{"formula": "Ba1 In1 P2 Rb1", "sg": "P-4m2", "xc": "PET-MAD-S 1.6 (machine-learned potential)", "cell volume (Z = 1) [Å³]": 204.7, "volume per atom [Å³]": 40.95}
{"formula": "Pb1 S3 Sn2", "sg": "P-3m1", "xc": "DFT-HSE06", "cell volume [Å³]": 151.1, "number of atoms in the cell": 6, "volume per atom [Å³]": 25.18}
{"formula": "PbMg(CO3)2", "sg": "R-3", "xc": "DFT-r2SCAN", "cell volume (hexagonal axes) [Å³]": 348.9, "number of formula units Z": 3}
{"formula": "C1 O2", "sg": "P42/mnm", "xc": "rev-vdW-DF2", "cell volume [Å³]": 88.98, "number of formula units Z": 2}
{"formula": "As1 Be1 Na1 O4", "sg": "I-4", "xc": "DFT-r2SCAN", "cell volume (Z = 2) [Å³]": 168.4}
{"formula": "Br1 Cl1 Si1", "sg": "Cmcm", "xc": "r2SCAN+rVV10", "cell volume [Å³]": 790.3, "number of formula units Z": 8}
{"formula": "Co1 Mn2 Pd1", "sg": "P4/mmm", "xc": "DFT-r2SCAN", "cell volume [Å³]": 53.48, "number of formula units Z": 1}
{"formula": "N2 O1 Ta2", "sg": "Ibca", "xc": "DFT-r2SCAN", "cell volume (80 atoms) [Å³]": 932.0}
{"formula": "Ag1 F6 Rb2 Rh1", "sg": "Fm-3m", "xc": "DFT (LDA)", "cell volume (40 atoms) [Å³]": 605.1}
{"formula": "Al1 In1 P2", "sg": "P4/mmm", "xc": "DFT (LDA)", "cell volume [Å³]": 72.20, "number of atoms in the cell": 4}
{"formula": "CaCdCu4O6", "sg": "Pmm2", "xc": "MACE-MPA-0 (machine-learned potential)", "cell volume [Å³]": 152.2, "number of formula units Z": 1}
{"formula": "hcp Hf", "sg": "P63/mmc", "xc": "DFT-r2SCAN", "cell volume (2 atoms) [Å³]": 44.67, "volume per atom [Å³]": 22.34}
{"formula": "orthorhombic HoCoO3", "xc": "vdW-DF3-opt2", "cell volume [Å³]": 202.8, "number of formula units Z": 4}
{"formula": "Bi11 Nd1 O1 Sb1 Se7", "sg": "Cm", "xc": "DFT-r2SCAN", "cell volume [Å³]": 1319, "number of atoms in the cell": 42}
{"formula": "Ge1 Ir1 Ti1", "sg": "P-6m2", "xc": "TM", "cell volume [Å³]": 44.50, "number of atoms in the cell": 3}
{"formula": "Al1 In1 Pd3 Pt3", "sg": "C2/m", "xc": "r2SCAN+D3(BJ)", "cell volume [Å³]": 241.9, "number of atoms in the cell": 16, "volume per atom [Å³]": 15.12}
{"formula": "Fe8 Sn1 Zr3", "sg": "R3m", "xc": "DFT-r2SCAN", "cell volume (hexagonal axes) [Å³]": 533.2, "number of atoms in the cell": 36, "volume per atom [Å³]": 14.81}
{"formula": "Ag1 Mo1 Pt1", "sg": "I4mm", "xc": "DFT-r2SCAN", "cell volume [Å³]": 95.10, "number of formula units Z": 2}
{"formula": "antiperovskite Y3AlC", "xc": "DFT-r2SCAN", "cell volume (Z = 1) [Å³]": 116.8}
{"formula": "H4 Ni1 Sr2", "sg": "I4/mmm", "xc": "DFT-HSE06", "cell volume [Å³]": 202.2, "number of atoms in the cell": 14}
{"formula": "Mg1 O4 Pt1 Ti1", "sg": "Imma", "xc": "DFT-PBEsol", "cell volume [Å³]": 331.9, "number of formula units Z": 4, "volume per atom [Å³]": 11.85}
{"formula": "Al1 P1 Si1", "sg": "P3m1", "xc": "DFT-PBEsol", "cell volume [Å³]": 122.4, "number of formula units Z": 2}
{"formula": "O2 Sn1", "sg": "I4/m", "xc": "DFT-HSE06", "cell volume [Å³]": 360.5, "number of formula units Z": 8, "volume per atom [Å³]": 15.02}
{"formula": "Cu1 Li1 O4 Sr2", "sg": "P4/mmm", "xc": "DFT-r2SCAN", "cell volume [Å³]": 104.8, "number of formula units Z": 1, "volume per atom [Å³]": 13.10}